HSE06 predicts that tetragonal La2Lu2Ge2O (I4/mmm) has a computed energy gap of 0.0 eV.

HSE06 gives monoclinic ordered SrLaAgSe0.5S2.5 (Cm) a computed energy gap of 2.0 eV.